Q: What does DFT (r2SCAN) give for AlBaIn2Sn [#107]?
A: The unit cell volume is 290.4 Å³, the number of atoms in the cell is 10 and the volume per atom is 29.04 Å³.

Task: estimate the r2SCAN+U result for chiolite-type F14Fe3Na5 [#128].
Answer: unit cell volume (44 atoms) 552.2 Å³

Q: What does DFT (PBEsol) give for Al2InP2Sb [#8]?
A: The unit cell volume is 295.5 Å³ and the number of atoms in the cell is 12.

Q: What does PET-OMat-S (machine-learned potential) give for CaGe [#63]?
A: The unit cell volume is 201.1 Å³ and the number of atoms in the cell is 8.

Q: What does DFT (r2SCAN) give for AlBaZn [#187]?
A: The unit cell volume (Z = 1) is 89.88 Å³ and the volume per atom is 29.96 Å³.

Task: estimate the MS1 result for ScSn2TaO6 [Amm2].
Answer: unit cell volume (20 atoms) 282.6 Å³

Q: What does DFT (r2SCAN) give for CaH6Sr2 [#189]?
A: The unit cell volume is 122.0 Å³ and the number of atoms in the cell is 9.

Q: What does MACE-MPA-0+D3(BJ) (machine-learned potential) give for barium aluminum niobate [#225]?
A: The unit cell volume is 512.1 Å³ and the number of atoms in the cell is 40.

Task: estimate the MACE-MPA-0 (machine-learned potential) result for HfTi3VN5 [Cm].
Answer: unit cell volume (Z = 2) 197.3 Å³

Task: estimate the DFT (r2SCAN) result for Rb3RhO4 [I4/mmm].
Answer: unit cell volume 326.2 Å³ and number of formula units Z 2

Q: What does DFT (PBEsol) give for In3Ta5 [#65]?
A: The unit cell volume is 297.2 Å³, the number of formula units Z is 2 and the volume per atom is 18.57 Å³.

Q: What does HSE06+D3 give for CoCuFeS4Tl2 [#93]?
A: The unit cell volume is 400.5 Å³ and the number of formula units Z is 2.

Task: estimate the r2SCAN+U result for Cu3Fe4HoO12 [#204].
Answer: unit cell volume (Z = 2) 398.0 Å³

Q: What does r2SCAN+D3(BJ) give for bismuth antimonate [#88]?
A: The unit cell volume is 323.4 Å³ and the number of atoms in the cell is 24.

Task: estimate the DFT (PBEsol) result for AlMgNi2 [#225].
Answer: unit cell volume (Z = 4) 200.2 Å³

Q: What does MACE-MPA-0 (machine-learned potential) give for zinc metal [#225]?
A: The unit cell volume is 60.13 Å³, the number of atoms in the cell is 4 and the volume per atom is 15.03 Å³.